When HfWTi₃C₅ (space group R3m) is calculated with PET-OMat-S (machine-learned potential), the conventional cell volume (hexagonal axes, Z = 3) is 321.1 Å³.
When rock-salt HfN (space group Fm-3m) is calculated with DFT-PBEsol, the unit cell volume (Z = 4) is 90.54 Å³.
When MoGeSi (space group I4mm) is calculated with PET-OMat-S (machine-learned potential), the cell volume (Z = 2) is 86.68 Å³.
We ran mBEEF on Sr₂SbBr (space group R3̄m) and found that its cell volume (hexagonal axes, 12 atoms) is 456.9 Å³.
We ran DFT-PBEsol on Sr₂AsI (space group R3̄m) and found that its cell volume V (hexagonal axes) is 415.6 Å³ and its number of formula units Z is 3.
When Li₂PbCeSe₄ (space group P2/m) is calculated with DFT-r2SCAN, the conventional cell volume is 198.8 Å³ and the number of formula units Z is 1.
When Al₃NbO₆ (space group P6₃/mmc) is calculated with r2SCAN+rVV10, the unit cell volume (20 atoms) is 191.2 Å³ and the volume per atom is 9.560 Å³.
We ran DFT-r2SCAN on MgYGaSnN₄ (space group Pm) and found that its volume of the conventional unit cell (8 atoms) is 113.9 Å³ and its volume per atom is 14.24 Å³.
We ran DFT-HSE06 on Mg₄SSeTe₂ (space group R3m) and found that its unit cell volume (hexagonal axes) is 693.1 Å³, its number of formula units Z is 3 and its volume per atom is 28.88 Å³.
We ran r2SCAN+D3(BJ) on In₂GaP₂Sb (space group Imm2) and found that its volume of the conventional unit cell is 314.5 Å³, its number of atoms in the cell is 12 and its volume per atom is 26.21 Å³.
When MgHfIr₂ (space group Fm3̄m) is calculated with DFT-r2SCAN, the volume of the conventional unit cell (Z = 4) is 255.7 Å³.
We ran DFT-PBEsol on HfZrGe2O8 (space group Cm) and found that its volume of the unit cell is 308.8 Å³ and its number of formula units Z is 2.